Fe₂In₃ (space group P3̄m1) (biaxial ε∥ = -1%, (0001) plane) was studied in PBEsol+DMFT, where its electronic specific heat coefficient equals 112.85 mJ/(mol K²).
Within r²SCAN, Y₄Al₂P (space group C2/m) is found to have a hull distance of 66 meV per atom, a crystal binding energy relative to isolated atoms of 4.62 eV atom⁻¹, a D(EF) of 0.66 per eV per atom, a band value of the electronic specific heat coefficient of 10.92 mJ/(mol K²) and a density of 4.01 g/cm3.
Cu₃NiSe₄ (space group P4̄3m) was studied in r²SCAN, where its hull distance equals 47 meV per atom, its crystal binding energy relative to isolated atoms equals 3.52 eV atom⁻¹, its D(EF) equals 0.79 per eV per atom, its band value of the electronic specific heat coefficient equals 14.80 mJ/(mol K²) and its density equals 5.89 g/cm3.
Within r²SCAN, CuAmOSe (space group P4/nmm) is found to have a hull distance of 0.0 meV per atom, a crystal binding energy relative to isolated atoms of 4.75 eV atom⁻¹, a D(EF) of 0.45 per eV per atom, a band value of the electronic specific heat coefficient of 4.28 mJ/(mol K²), a density of 9.70 g/cm3 and an E_form (SOC) of -1.903 eV atom⁻¹.
W2FeRh9 (space group P4/mmm) was studied in r²SCAN, where its hull distance equals 7 meV per atom, its crystal binding energy relative to isolated atoms equals 6.02 eV atom⁻¹, its D(EF) equals 0.56 per eV per atom, its band value of the electronic specific heat coefficient equals 15.7 mJ/(mol K²), its density equals 13.41 g/cm3 and its E_form (SOC) equals -0.221 eV atom⁻¹.
Within PBEsol+DMFT, a slab cut parallel to the (001) plane of ErTiGe (around 8 angstroms thick, outermost erbium swapped out for yttrium) is found to have an electronic specific heat coefficient of 8.148 mJ/(mol K²).
Experiment gives C (graphite, P63/mmc) a standard entropy of 5.74 J/(mol K) (298 K). Within r²SCAN+rVV10, rhombohedral graphite (carbon) (C) is found to have a phonon entropy at 50 K of 0.3 J/(mol K), a phonon entropy at 100 K of 1.0 J/(mol K), a phonon entropy at 200 K of 3.1 J/(mol K), a phonon entropy at 298 K of 5.7 J/(mol K), a phonon entropy at 600 K of 14.3 J/(mol K) and a phonon entropy at 1000 K of 23.9 J/(mol K).
Within r²SCAN, Mg3Ag6In2 (space group C2/m) is found to have a hull distance of 64 meV per atom, a crystal binding energy relative to isolated atoms of 2.56 eV atom⁻¹, a D(EF) of 0.29 per eV per atom, a band value of the electronic specific heat coefficient of 7.5 mJ/(mol K²) and a density of 7.49 g/cm3.
Nb₁₂WAl₃ (space group Pmmm) was studied in r²SCAN, where its hull distance equals 12 meV per atom, its crystal binding energy relative to isolated atoms equals 6.19 eV atom⁻¹, its D(EF) equals 0.95 per eV per atom, its band value of the electronic specific heat coefficient equals 36.0 mJ/(mol K²), its density equals 8.19 g/cm3 and its E_form (SOC) equals -0.191 eV atom⁻¹.
Within r²SCAN, Fe₂Pd₈Ge (space group C2/m) is found to have a hull distance of 44 meV per atom, a crystal binding energy relative to isolated atoms of 4.40 eV atom⁻¹, a D(EF) of 0.48 per eV per atom, a band value of the electronic specific heat coefficient of 12.5 mJ/(mol K²) and a density of 10.73 g/cm3.
MnSeS (space group R3m) was studied in r²SCAN+rVV10, where its CV,m at 50 K equals 14.7 J/(mol K), its CV,m at 100 K equals 38.7 J/(mol K), its CV,m at 200 K equals 61.2 J/(mol K), its CV,m at 298 K equals 68.1 J/(mol K), its CV,m at 600 K equals 73.2 J/(mol K) and its CV,m at 1000 K equals 74.1 J/(mol K).
Within r²SCAN, Tl2PaOs3O12 (space group R-3m) is found to have a hull distance of 63 meV per atom, a crystal binding energy relative to isolated atoms of 5.41 eV atom⁻¹, a D(EF) of 0.36 per eV per atom, a band value of the electronic specific heat coefficient of 15.5 mJ/(mol K²), a density of 8.30 g/cm3 and an E_form (SOC) of -1.572 eV atom⁻¹.
BaZrBi₂ (space group R3̄m) was studied in r²SCAN+rVV10, where its hull distance equals 22 meV per atom, its crystal binding energy relative to isolated atoms equals 4.11 eV atom⁻¹, its D(EF) equals 0.20 per eV per atom, its band value of the electronic specific heat coefficient equals 1.88 mJ/(mol K²), its density equals 7.91 g/cm3 and its E_form (SOC) equals -0.778 eV atom⁻¹.
Within r²SCAN, YZr4Ru5 (space group P4/mmm) is found to have a hull distance of 0.0 meV per atom, a crystal binding energy relative to isolated atoms of 6.50 eV atom⁻¹, a D(EF) of 0.26 per eV per atom, a band value of the electronic specific heat coefficient of 6.0 mJ/(mol K²) and a density of 8.95 g/cm3.
SrLa8Zr7N16 (space group P-1) was studied in a learned potential, harmonic, at constant volume, without any electrons' part, on a structure that the potential relaxed and DFT didn't, where its constant-volume heat capacity CV at 298 K (MLIP, harmonic approximation) equals 666 J/(mol K).
ScZrPd2 (space group P4/mmm) was studied in r²SCAN, where its hull distance equals 57 meV per atom, its crystal binding energy relative to isolated atoms equals 5.22 eV atom⁻¹, its D(EF) equals 0.82 per eV per atom, its band value of the electronic specific heat coefficient equals 7.72 mJ/(mol K²) and its density equals 7.97 g/cm3.